| crystal | symmetry | method | result |
|---|---|---|---|
| SnLiSr | #194 | GGA-PBEsol | unit cell volume 327.9 Å³; number of formula units Z 4 |
| HfW3S4Se4 | #187 | GFN1-xTB (tight binding) | volume of the conventional unit cell 226.4 Å³; number of atoms in the cell 12 |
| LaCrOS2 | Pnma | r2SCAN meta-GGA | volume of the unit cell (Z = 4) 353.6 Å³ |
| LaScBiAlO6 | R3 | GGA-PBE | unit-cell volume (hexagonal axes) 401.7 Å³; number of atoms in the cell 30 |
| TiTa2NbC4 | P4mm | GGA-PBEsol | cell volume (Z = 1) 85.88 Å³ |
| PtYSr | #62 | r2SCAN meta-GGA | unit cell volume 341.0 Å³; number of formula units Z 4 |
| Sr2BaO3 | #71 | rigid-ion Morse (force field) | unit cell volume 232.1 Å³; number of atoms in the cell 12 |
| C14H14Mn2N2O16P2 | P-1 | r2SCAN+rVV10 | unit cell volume 487.5 Å³; number of atoms in the cell 50; volume per atom 9.750 Å³ |
| cubic InN | - | HSE06 hybrid DFT | unit cell volume 123.9 Å³; number of formula units Z 4 |
| TaSbO4 | #33 | r2SCAN meta-GGA | unit cell volume (24 atoms) 325.2 Å³ |
| GaSr | #12 | GGA-PBEsol | unit cell volume (Z = 4) 263.7 Å³ |
| NiCsO2 | #33 | r2SCAN+U | volume of the conventional unit cell 283.4 Å³; number of atoms in the cell 16 |
| GeO2 | #1 | r2SCAN meta-GGA | conventional cell volume (Z = 4) 198.1 Å³ |
| TaPb3F11 | #63 | r2SCAN+rVV10 | unit cell volume 782.4 Å³; number of atoms in the cell 60 |
| YScN2 | C2 | DFT-LDA | cell volume (24 atoms) 300.2 Å³ |
| Fe2Tl3I8 | #1 | r2SCAN+U+rVV10 | unit cell volume (13 atoms) 519.6 Å³; volume per atom 39.97 Å³ |
| paraelectric LiNbO3 | R-3c | SevenNet-l3i5+D3(BJ) (machine-learned potential) | volume of the conventional unit cell (hexagonal axes) 326.9 Å³; number of formula units Z 6 |
| Ru2NbV3 | #123 | r2SCAN meta-GGA | unit-cell volume 84.39 Å³; number of formula units Z 1 |
| BaNi2Sn2O7 | I4/mmm | r2SCAN+U | cell volume 292.6 Å³; number of atoms in the cell 24 |
| PbVO3Cl | Pnma | revTPSS | unit cell volume 382.1 Å³; number of atoms in the cell 24 |
| YRhAu2 | P4/mmm | optB86b-vdW | cell volume V 72.02 Å³; number of atoms in the cell 4; volume per atom 18.01 Å³ |
| Pt2La3Ge4 | #12 | MACE-MPA-0 (machine-learned potential) | unit cell volume (Z = 2) 426.0 Å³ |
| TiGa2O4Se | #139 | r2SCAN+U+rVV10 | unit cell volume (Z = 2) 224.0 Å³ |
| PtCo9 | #38 | r2SCAN meta-GGA | volume of the conventional unit cell 224.0 Å³; number of atoms in the cell 20; volume per atom 11.20 Å³ |